{"formula": "Ge19Sb28Se21Te32 glass", "xc": "r2SCAN+rVV10", "remark": "a learned potential made the glass", "harmonic vibrational heat capacity per unit mass at 100 K [J/(g K)]": 0.187, "harmonic vibrational heat capacity per unit mass at 150 K [J/(g K)]": 0.211, "harmonic vibrational heat capacity per unit mass at 200 K [J/(g K)]": 0.221, "harmonic vibrational heat capacity per unit mass at 250 K [J/(g K)]": 0.227, "harmonic vibrational heat capacity per unit mass at 300 K [J/(g K)]": 0.230, "harmonic vibrational heat capacity per unit mass at 400 K [J/(g K)]": 0.233}
{"formula": "zircon-type LuPO4", "xc": "DFT (r2SCAN)", "averaged Lu self-IFC [N/m]": 259, "averaged P self-IFC [N/m]": 1016, "averaged O self-IFC [N/m]": 349}